Computed values

With r2SCAN meta-GGA, we obtain for HfZrBi in I4mm a unit cell volume of 139.3 Å³, a number of atoms in the cell of 6 and a volume per atom of 23.21 Å³. With DFT (PBEsol), we obtain for Zr11Al7 in P-31m a unit-cell volume of 353.5 Å³ and a number of atoms in the cell of 18. With r2SCAN+rVV10, we obtain for MgSb2Te4 in R-3m a volume of the conventional unit cell (hexagonal axes, 21 atoms) of 662.6 Å³. Calculations on Hg3Zn5S6Te2 in P3m1 with DFT (PBEsol) yield a volume of the conventional unit cell of 377.0 Å³, a number of formula units Z of 1 and a volume per atom of 23.56 Å³. Calculations on Ta3IrGa5 in P-62m with r2SCAN+SOC yield a cell volume (Z = 1) of 141.6 Å³. With SCAN, we obtain for Cd4Se3Te in Cm a conventional cell volume of 479.6 Å³ and a number of formula units Z of 2. Calculations on BeAg2GeS4 in I-4 with SOGGA yield a unit cell volume of 303.1 Å³ and a number of atoms in the cell of 16. With DFT (PBEsol), we obtain for MgZnTe2 in Cm a volume of the unit cell of 488.4 Å³, a number of formula units Z of 4 and a volume per atom of 30.52 Å³. Calculations on BaV3O8 in C2/m with BEEF-vdW yield a conventional cell volume of 380.4 Å³ and a number of atoms in the cell of 24. Calculations on Cu2InScO4 in P-3m1 with DFT (PBEsol) yield a unit cell volume (8 atoms) of 104.6 Å³. Calculations on Hf4Ta2Nb2SiGe3 in C2 with DFT (PBEsol) (remark: doubtful: it relaxed to a cell whose proportions differ from the given one's by over 8%) yield a conventional cell volume of 425.6 Å³ and a number of atoms in the cell of 24. With PET-OMat-S (machine-learned potential), we obtain for Li3ScBi2 in P-3m1 a unit-cell volume of 128.2 Å³ and a number of atoms in the cell of 6. With DFT-LDA, we obtain for Ga2Se3 in I41md a unit-cell volume (Z = 4) of 529.5 Å³ and a volume per atom of 26.48 Å³. Calculations on CdAu2Ag6Zn3 in C2/m with HSE06 hybrid DFT yield a conventional cell volume of 411.5 Å³ and a number of formula units Z of 2. Calculations on AgMg2InS4 in Cm with r2SCAN meta-GGA yield a unit cell volume of 377.4 Å³ and a number of atoms in the cell of 16. Calculations on AuNiPd2 in P3m1 with PET-OMat-S (machine-learned potential) yield a unit cell volume (4 atoms) of 60.02 Å³ and a volume per atom of 15.01 Å³. With PBE+U, we obtain for BaMn3Cr4O12 in Im-3 a unit cell volume of 430.8 Å³ and a number of formula units Z of 2. Calculations on Ba8Pd4TeS3 in C2/m with HSE06 hybrid DFT yield a volume of the unit cell of 1129 Å³ and a number of formula units Z of 2. Calculations on Sr3LaBi2 in Immm with SevenNet-0 (machine-learned potential) yield a cell volume V of 470.5 Å³ and a number of formula units Z of 2. With DFT (PBEsol), we obtain for ZrNb5N6 in P-6m2 a conventional cell volume of 127.6 Å³ and a number of atoms in the cell of 12. With r2SCAN+SOC, we obtain for Sc5Ag4Si in P4/mmm a unit cell volume of 195.2 Å³ and a number of atoms in the cell of 10. With DFT (PBE), we obtain for zinc-blende SnGe a cell volume of 240.2 Å³ and a number of formula units Z of 4. With BEEF-vdW, we obtain for Nb3MoC4 in R-3m a unit cell volume (hexagonal axes) of 265.5 Å³, a number of atoms in the cell of 24 and a volume per atom of 11.06 Å³. With r2SCAN meta-GGA, we obtain for Pd2Cu in P-3m1 a unit cell volume (3 atoms) of 41.73 Å³ and a volume per atom of 13.91 Å³.